DFT results

PaP₂S₆ in #84 / r2SCAN+rVV10 shifted to the HSE06 gap / real part of the refractive index at 589 nm with the electric field perpendicular to c 2.31 / c-axis refractive index at 589 nm 2.46
Mn₃OF₅ in #1 / r2SCAN+U shifted to the HSE06 gap / principal refractive index at 589 nm (12° from a) 1.81 / principal refractive index at 589 nm (axis inclined 9° to c) 1.88 / principal refractive index at 589 nm approximately along b* 3.02